DFT (LDA) run on PbRu2O6 [#162] finished: volume of the conventional unit cell (Z = 1) = 113.7 Å³
DFT-r2SCAN run on Zn2InCr3S8 [#166] finished: volume of the conventional unit cell (hexagonal axes) = 788.8 Å³, number of formula units Z = 3
PET-MAD-S 1.6 (machine-learned potential) run on Al4P3N [#160] finished: volume of the conventional unit cell (hexagonal axes) = 428.0 Å³, number of atoms in the cell = 24
SevenNet-l3i5 (machine-learned potential) run on Ti2Ir2SiGe [#31] finished: volume of the conventional unit cell = 181.8 Å³, number of formula units Z = 2
DFT-PBEsol run on MoPt2Ni2 [C2/m] finished: volume of the conventional unit cell (Z = 2) = 131.9 Å³
PET-OMat-S (machine-learned potential) run on ordered Sc1.5Al1.5BN4 [#6] finished: volume of the conventional unit cell (16 atoms) = 174.6 Å³
rVV10 run on CdSnO2 [P-6m2] finished: volume of the conventional unit cell (Z = 2) = 143.1 Å³
r2SCAN+U run on Sr3Fe2PdO9 [#164] finished: volume of the conventional unit cell = 175.5 Å³, number of formula units Z = 1
DFT-HSE06 run on CaZrV2O8 [#119] finished: volume of the conventional unit cell (Z = 2) = 300.5 Å³
rev-vdW-DF2 run on Pb2SnS2Se [#164] finished: volume of the conventional unit cell = 166.3 Å³, number of atoms in the cell = 6
DFT-PBEsol run on CaIn2PbI3Br3 [#1] finished: volume of the conventional unit cell (10 atoms) = 387.2 Å³, volume per atom = 38.72 Å³
DFT-r2SCAN run on MnFe3Pt5 [#8] finished: volume of the conventional unit cell (18 atoms) = 258.8 Å³, volume per atom = 14.38 Å³
optB88-vdW run on Ag2Pd3Sn [#12] finished: volume of the conventional unit cell (Z = 2) = 205.5 Å³, volume per atom = 17.13 Å³
PBE+D3(BJ) run on ordered As2S1.5Te1.5 [#160] finished: volume of the conventional unit cell (hexagonal axes) = 695.3 Å³, number of atoms in the cell = 30, volume per atom = 23.18 Å³
PET-MAD-S 1.6 (machine-learned potential) run on SrHfP2 [R-3m] finished: volume of the conventional unit cell (hexagonal axes) = 271.8 Å³, number of formula units Z = 3
MACE-MPA-0 (machine-learned potential) run on HfCu4Al [#216] finished: volume of the conventional unit cell (24 atoms) = 327.4 Å³, volume per atom = 13.64 Å³